Task: estimate the r2SCAN result for La2ZnGe6 (space group Cmce).
Answer: Bader partial charge averaged over La sites 1.45 e, Bader partial charge averaged over Zn sites 0.16 e and Bader partial charge averaged over Ge sites -0.51 e

Task: estimate the r²SCAN+U result for orthorhombic FeSeO₄ (space group Pnma).
Answer: Bader partial charge averaged over Fe sites 1.57 e, Bader partial charge averaged over Se sites 3.00 e and Bader partial charge averaged over O sites -1.14 e

Q: What does r²SCAN+U give for orthorhombic indium chromium plutonium oxide In₂CrPuO₈ (space group Cmmm)?
A: The Bader partial charge averaged over In sites is 2.02 e, the Bader partial charge averaged over Cr sites is 2.11 e, the Bader partial charge averaged over Pu sites is 2.69 e and the Bader partial charge averaged over O sites is -1.11 e.

Task: estimate the r²SCAN+U+rVV10 result for monoclinic manganese gold chloride Mn₅AuCl₁₂ (space group C2/m).
Answer: Bader partial charge averaged over Mn sites 1.45 e, Bader partial charge averaged over Au sites 0.71 e and Bader partial charge averaged over Cl sites -0.66 e

Q: What does r²SCAN+rVV10 give for triclinic At₃Cl₂ (space group P1)?
A: The Bader partial charge averaged over At sites is 0.32 e and the Bader partial charge averaged over Cl sites is -0.48 e.

Q: What does r2SCAN give for orthorhombic YCu₅Ga₂ intermetallic (space group Immm)?
A: The Bader partial charge averaged over Y sites is 1.73 e, the Bader partial charge averaged over Cu sites is -0.28 e and the Bader partial charge averaged over Ga sites is -0.17 e.

Q: What does r2SCAN give for orthorhombic HfCu₇Al₅ intermetallic (space group Imm2)?
A: The Bader partial charge averaged over Hf sites is 1.47 e, the Bader partial charge averaged over Cu sites is -0.90 e and the Bader partial charge averaged over Al sites is 0.96 e.

Q: What does r2SCAN give for tetragonal Sc₃Ru₂In intermetallic (space group P4/mmm)?
A: The Bader partial charge averaged over Sc sites is 1.47 e, the Bader partial charge averaged over Ru sites is -1.72 e and the Bader partial charge averaged over In sites is -0.97 e.